DFT results

compound, space group, functional, HSE06 overall share of conduction-band-edge spins along a single axis [%], direct–fundamental bandgap difference ΔEg in HSE06 with SOC [eV], valley splitting Δv of the valence band edge at the HSE06 level [meV]
KSnAs, P63mc, HSE06 with spin-orbit coupling, 50, 0.03, 0.000